Simulation summary

- Sr₄Mg₃ in I4/mmm: SevenNet-0 (machine-learned potential) G_Hill 7.89 GPa, Hill-averaged Young's modulus 20.24 GPa, stiffness matrix element C11 23.76 GPa, stiffness matrix element C12 9.93 GPa, stiffness matrix element C13 11.20 GPa, stiffness matrix element C33 27.76 GPa
- IrMn in P4/mmm: MACE-MPA-0 (machine-learned potential) G_Hill 115.2 GPa, Hill-averaged Young's modulus 281.4 GPa, Poisson's ratio ν_H in the Hill approximation 0.222, longitudinal acoustic velocity (polycrystalline average) 4.629 km/s, transverse wave speed c_T in a polycrystalline solid 2.768 km/s, Debye temperature Θ_D from the average sound velocity 381.6 K
- Hf₄PdCu in P4/mmm: PET-MAD-S 1.6 (machine-learned potential) G_Hill 47.06 GPa, Hill-averaged Young's modulus 124.4 GPa, stiffness matrix element C11 166.8 GPa, stiffness matrix element C12 68.65 GPa, stiffness matrix element C13 107.0 GPa, stiffness matrix element C33 153.2 GPa
- NbVC₂ in Pmmn, 2 + 2 superlattice: SevenNet-l3i5 (machine-learned potential) G_Hill 138.8 GPa, Hill-averaged Young's modulus 360.9 GPa, Poisson's ratio ν_H in the Hill approximation 0.300, longitudinal acoustic velocity (polycrystalline average) 8.486 km/s, transverse wave speed c_T in a polycrystalline solid 4.536 km/s, Debye temperature Θ_D from the average sound velocity 692.6 K
- Sr2InBiO6 in C2/m: MACE-MPA-0 (machine-learned potential) G_Hill 49.67 GPa, Hill-averaged Young's modulus 130.4 GPa, Poisson's ratio ν_H in the Hill approximation 0.313, longitudinal acoustic velocity (polycrystalline average) 5.234 km/s, transverse wave speed c_T in a polycrystalline solid 2.731 km/s, Debye temperature Θ_D from the average sound velocity 370.2 K
- CuAu-type copper indium disulfide: DFT-PBEsol G_Hill 26.43 GPa, Hill-averaged Young's modulus 71.08 GPa, stiffness matrix element C11 123.9 GPa, stiffness matrix element C12 41.35 GPa, stiffness matrix element C13 64.80 GPa, stiffness matrix element C33 97.07 GPa
- Mg₆CdAl in P4/mmm: PET-OMAD-S (machine-learned potential) G_Hill 20.09 GPa, Hill-averaged Young's modulus 52.36 GPa, stiffness matrix element C11 62.50 GPa, stiffness matrix element C12 36.11 GPa, stiffness matrix element C13 33.32 GPa, stiffness matrix element C33 67.97 GPa
- Au₆NiBi in P4/mmm, on the lattice of Pd6NiBi: PET-OMat-S (machine-learned potential) G_Hill 27.18 GPa, Hill-averaged Young's modulus 78.73 GPa, stiffness matrix element C11 272.4 GPa, stiffness matrix element C12 239.4 GPa, stiffness matrix element C13 247.3 GPa, stiffness matrix element C33 266.6 GPa